Calculated properties

| Crystal | Symmetry | System | Functional | Remark | Result |
|---|---|---|---|---|---|
| Ta1.5Nb0.5GaC | P63/mmc | random alloy | r²SCAN | - | mixing energy -2.3 meV/atom; interaction parameter -0.025 eV per shared site; density 11.65 g/cm³; volume above Vegard's law 0.0 % |
| TlCuHfSe$_3$ | Cmcm | - | r²SCAN | - | electron density of states mass 1.2 m_e; effective density of conduction states at 300 K 3.3e+19 per cm³; distance to the next conduction band 0.00 eV; hole mass 0.54 m_e; hole density of states mass 1.3 m_e; effective density of valence states at 300 K 3.7e+19 per cm³ |
| MgSiO3 post-perovskite | Cmcm | - | r²SCAN | - | rms displacement along one axis (O, 0 K) 4.7 pm; rms displacement along one axis (O, 300 K) 5.8 pm; rms displacement along one axis (Mg, 0 K) 5.3 pm; rms displacement along one axis (Mg, 300 K) 8.0 pm; rms displacement along one axis (Si, 0 K) 3.8 pm; rms displacement along one axis (Si, 300 K) 5.1 pm |
| Hf$_3$Co$_8$Ni | R3m | - | r²SCAN with spin–orbit coupling | - | spin magnetisation 0.79 T |
| Ca2CoScO6 | P21/c | - | HSE | - | calculated band gap 1.8 eV |
| Rb$_2$PaI$_6$ | Fm$\bar{3}$m | - | r²SCAN+rVV10 | - | largest spin moment within a sphere 1.03 μB |
| Na$_9$Sn$_4$ | P6$_3$/mmc | - | r²SCAN | - | interband ε2 (3 eV) 15; interband ε2 (5 eV) 3.1 |
| β-Si3N4 | P63/m | Si vacancy | r²SCAN | v_Si(-4) may not be converged; v_Si can rearrange into a lower defect | transition level above valence band (-3/-4) 2.85 eV |
| Sc5Sb4As | I4/mmm | - | r²SCAN | - | electrons per atom (filled shells, As 4s) 1.6; band centre from the Fermi level (filled shells, As 4s) -10.74 eV; electrons per atom (filled shells, As 4p) 4.1; band centre from the Fermi level (filled shells, As 4p) -2.63 eV |
| BaSr(SeO$_4$)$_2$ | R$\bar{3}$ | - | HSE | - | calculated band gap 6.1 eV |
| (100)-oriented BaIr$_2$As$_2$ surface | I4/mmm | 8.1 Å thick | r²SCAN+D3(BJ)-ATM+SOC | - | work function 3.6 eV |
| La$_2$ZnSn | P2$_1$/m | - | r²SCAN | - | nearest neighbours (Zn–Sn) 2.80 Å; nearest neighbours (La–Zn) 3.22 Å |
| Sc$_4$GaS$_2$ | Cmcm | - | r²SCAN | - | unscreened plasma energy of free electrons 2.45 eV; least unscreened plasma energy over polarisations 1.68 eV; lowest plasmon 16.89 eV; sunlight absorbed by an opaque piece 50 %; daylight through a 10 nm film 34 %; width of hyperbolic range 0.00 eV |
| (20$\bar{1}$)-oriented Dy$_4$B$_4$O$_{11}$F$_2$ surface | C2/c | BOF-terminated, with O beneath, from the bulk band edges | r²SCAN | 4f levels left out | surface ionization energy 7.6 eV |
| NiZn$_7$ | Fm$\bar{3}$m | -1.2% equibiaxial strain in (111) | GGA-PBEsol | - | volume 13 Å³/atom |
| LaCuO$_3$ | R$\bar{3}$c | - | HSE | - | electronic permittivity 10.3; refractive index 3.20; birefringence 0.090; reflectance below the gap 0.275; electronic polarisability 10.4 Å³ per formula unit |
| Mg$_6$Si$_2$N | Fm$\bar{3}$m | - | r²SCAN | - | electron phonon coupling lambda 0.45; three lowest branches share of lambda 14 %; superconducting temperature 0.95 K; superconducting temperature anisotropic 1.0 K; superconducting temperature by McMillan's formula 1.1 K; superconducting temperature by Allen and Dynes formula 1.1 K |
| MgCdTe$_2$ | Pmc2$_1$ | Cd vacancy (V$_{\mathrm{Cd}}$) | r²SCAN+rVV10 with HSE06 band edges | further charges may be stable | emission width at 300 K (electron capture at charge -1) 0.31 eV |
| La$_2$Pt$_2$SbP | P3m1 | - | r²SCAN | - | states at Fermi level with spin-orbit coupling 0.34 per eV per atom |
| AuSbF$_6$ | Fm$\bar{3}$m | - | r²SCAN | - | elastic constant (C11) 36.8 GPa; elastic constant (C12) 29.7 GPa; elastic constant (C44) -0.4 GPa |
| IrPt$_3$B$_2$ | C2/m | - | r²SCAN | - | resistivity times mean free path along worst axis 14.6 ×10⁻¹⁶ Ω m² |
| baddeleyite (zirconium dioxide) | - | - | r²SCAN | - | percent change of axes for 1 percent of volume (a) 0.42; percent change of axes for 1 percent of volume (b) 0.04; percent change of axes for 1 percent of volume (c) 0.58 |
| Eu$_2$CdTl | Fm$\bar{3}$m | - | r²SCAN | - | interband ε2 (0.5 eV) 54; interband ε2 (0.75 eV) 41; interband ε2 (1 eV) 29; interband ε2 (1.25 eV) 21; interband ε2 (1.5 eV) 18; interband ε2 (2 eV) 18 |
| NbRu2Pt | P4/mmm | - | r²SCAN | - | permittivity at 633 nm (ε1) 12; permittivity at 633 nm (ε2) 45 |
| brookite TiO2 | Pbca | Ti vacancy | HSE | - | transition level above valence band (+4/+3) 0.94 eV; transition level below conduction band (+4/+3) 2.93 eV |
| CaMn$_7$O$_{12}$ | Im$\bar{3}$ | - | r²SCAN+U | - | mean phonon frequency (Ca) 164 cm-1; mean phonon frequency (Mn) 277 cm-1; mean phonon frequency (O) 395 cm-1 |
| VW4Mo | C2/m | - | r²SCAN | - | interband ε2 (0.5 eV) 25; interband ε2 (0.75 eV) 25; interband ε2 (1 eV) 34; interband ε2 (1.25 eV) 34; interband ε2 (1.5 eV) 31; interband ε2 (2 eV) 24 |
| NaBaTiBiO6 | F-43m | under biaxial strain of +0.5% in the (001) plane | BLYP | doubtful | mean electron mass 0.34 m_e |
| zinc-blende SiGe | - | P replacing Ge complexed with P replacing Ge (P$_{\mathrm{Ge}}$–P$_{\mathrm{Ge}}$), ordered mixed crystal | HSE | P_Ge–P_Ge(0) can rearrange into a lower defect; P_Ge–P_Ge can rearrange into a lower defect; shallow levels aren't counted | lowest stable charge 0 e |
| BiGaS3 | Ama2 | - | r²SCAN with spin–orbit coupling | - | undoped conductivity over relaxation time (a, 900 K) 0.00060 ×10¹⁸ per Ω m s; undoped conductivity over relaxation time (b, 900 K) 0.00039 ×10¹⁸ per Ω m s; undoped conductivity over relaxation time (c, 900 K) 0.00017 ×10¹⁸ per Ω m s |
| Ag$_5$Sn | R32 | +3.6% equibiaxial strain in (10$\bar{1}$0) | GGA-PBEsol | without LO-TO splitting | top optical phonon 144 cm-1 |
| MnCo$_4$Ga$_3$ | Pmmm | - | r²SCAN | - | absorption of a small sphere in water (400 to 700 nm) 13 μm²/μm³; absorption of a small sphere in water (700 to 1350 nm) 5.3 μm²/μm³ |